Calculated properties

Mn<sub>3</sub>FeS<sub>6</sub> in P1 by DFT-r2SCAN → cell volume V (Z = 1) 185.4 Å³
CdMg2N2 in P-3m1 by DFT-r2SCAN → cell volume (Z = 1) 63.13 Å³
Ca<sub>7</sub>MnIr<sub>2</sub>O<sub>12</sub> in R32 by PBE+U → cell volume (hexagonal axes, Z = 3) 848.1 Å³
perovskite BaSnO<sub>3</sub> by DFT-PBEsol → unit cell volume 70.34 Å³, number of atoms in the cell 5
Mg<sub>4</sub>CuS<sub>5</sub> in I4/mmm by DFT-PBEsol → unit cell volume (20 atoms) 333.9 Å³
Ga<sub>4</sub>BNP<sub>4</sub> in Cm by DFT-r2SCAN → unit cell volume 328.8 Å³, number of formula units Z 2
Al<sub>2</sub>SeS in P-6m2 by DFT (LDA) → unit cell volume (8 atoms) 179.0 Å³
Cd<sub>2</sub>Zn<sub>2</sub>S<sub>3</sub>Se in P3m1 by MACE-MPA-0 (machine-learned potential) → cell volume V 384.5 Å³, number of formula units Z 2, volume per atom 24.03 Å³
TiPdNiAl in F-43m by DFT-r2SCAN → cell volume (Z = 4) 220.9 Å³, volume per atom 13.81 Å³
Ho<sub>4</sub>GdGa<sub>9</sub>Al<sub>6</sub> in R-3m by PBE+U → unit-cell volume (hexagonal axes, 60 atoms) 1158 Å³
Sr2Sc2O5 in C2/m by PET-OMat-S (machine-learned potential) → volume of the conventional unit cell (18 atoms) 258.9 Å³, volume per atom 14.38 Å³
NaLi3H8N4 in I-4 by PET-OMAD-S (machine-learned potential) → volume of the conventional unit cell 283.7 Å³, number of formula units Z 2
PtZnO<sub>2</sub> in R-3m by MACE-MPA-0 (machine-learned potential) → cell volume (hexagonal axes) 142.6 Å³, number of atoms in the cell 12, volume per atom 11.88 Å³
LiAgIn<sub>2</sub>Se<sub>4</sub> in I-4 by MACE-MPA-0+D3(BJ) (machine-learned potential) → conventional cell volume 424.8 Å³, number of atoms in the cell 16, volume per atom 26.55 Å³
Sc<sub>3</sub>GaInN<sub>5</sub> in Imm2 by DFT-r2SCAN → unit-cell volume (20 atoms) 225.7 Å³
InGa<sub>2</sub>Sb<sub>3</sub> in P3m1 by PW91 → unit cell volume (Z = 1) 194.8 Å³
ScNb<sub>2</sub>Mg in P4/mmm by HISS → cell volume 78.25 Å³, number of formula units Z 1
Nd<sub>2</sub>O<sub>2</sub>I in I4/mmm by DFT-r2SCAN → unit cell volume 217.8 Å³, number of formula units Z 2
LaGd<sub>3</sub>S<sub>6</sub> in P3m1 by MACE-MPA-0 (machine-learned potential) → unit cell volume 249.4 Å³, number of atoms in the cell 10
Ti<sub>3</sub>WCu<sub>2</sub> in P4/mmm by PET-MAD-S 1.6 (machine-learned potential) → conventional cell volume (6 atoms) 89.09 Å³, volume per atom 14.85 Å³
L10 CoPt in P4/mmm by DFT-PBE → cell volume V 26.98 Å³, number of formula units Z 1, volume per atom 13.49 Å³
HfTa<sub>3</sub>Nb<sub>4</sub> in Cmmm by DFT-PBEsol → unit cell volume (16 atoms) 287.7 Å³
Mg<sub>3</sub>In in P6<sub>3</sub>/mmc by DFT-PBEsol → cell volume V (8 atoms) 175.1 Å³
Cs2N2Te in R-3m by r2SCAN+rVV10 → volume of the unit cell (hexagonal axes) 520.9 Å³, number of formula units Z 3